crystal; space group; system; method; remark; result; measured
PdPt4Sb2; P4/mmm; -; r2SCAN; -; "mean Bader effective charge Q_B of Pd -0.14 e; mean Bader effective charge Q_B of Pt -0.44 e; mean Bader effective charge Q_B of Sb 0.94 e"; -
ZrFeCo; Imma; -; r2SCAN; -; "V_zz(Zr) 2.02 ×10²¹ V/m²; asymmetry parameter of the electric field gradient at Zr 0.54; magnitude of C_Q(Zr) 8.60 MHz; frequency of the uppermost Zr NQR line 2.45 MHz; V_zz(Fe) -3.64 ×10²¹ V/m²; asymmetry parameter of the electric field gradient at Fe 0.03"; -
Bi4AuRh3Sr2; P-4m2, no. 115; -; r²SCAN+rVV10; -; mean atomic volume 24.6 A^3/atom; -
ZrFe4Sb; F-43m; -; r2SCAN; -; "solar absorptance of an opaque sample 41 %; fraction of daylight transmitted by a 10-nm-thick film 15 %; mean ε2 over 800–2500 nm (interband only, no Drude term) 42"; -
NbTi2C2N; P63/mmc, no. 194; -; PBEsol; -; "shear modulus G 208 GPa; Young's modulus 506 GPa"; -
amorphous Ga2O3-doped SnO2 (13.6 mol% Ga2O3); -; -; r²SCAN with HSE06's shift; a learned potential made the glass; real part of the refractive index at 633 nm 2.040; -
ZrPtZnIn; F-43m; -; r2SCAN; -; "L* (CIELAB colour) 74; a* (CIELAB colour) -1; color parameter b* -1; C*_ab 2"; -
TcKRbBr6; P-31c, no. 163; -; r²SCAN+rVV10 shifted to the HSE06 gap; -; "RI (long-wavelength limit) 1.91; optical permittivity ε_opt 3.64; index of refraction n for 589 nm light 2.03; birefringence Δn at long wavelengths 0.021; birefringence value (Δn) at λ = 589 nm 0.051; Abbe number V_d 7.1"; -
Zn2BaP2; P-3m1, no. 164; in the SrZn2P2 lattice; rev-vdW-DF2; -; harmonic average of the effective mass of holes over crystal directions 0.221 m_0; -
Ti3InGa2; P4/mmm; -; r2SCAN; -; bulk modulus 119 GPa; -
cubic SrGeO3; -; -; r2SCAN; -; "ρ 6.27 g cm⁻³; cohesive energy E_c 5.25 eV/atom"; SrGeO3 (triclinic, P-1): density = 4.47 g/cm³ (direct density measurement)
VS3O9; Cc; -; r²SCAN+U and HSE06; -; "elastic constant C11 57.8 GPa; elastic constant C12 39.9 GPa; elastic constant C13 21.2 GPa; elastic constant C22 72.0 GPa; elastic constant C23 40.7 GPa; elastic constant C33 31.4 GPa"; -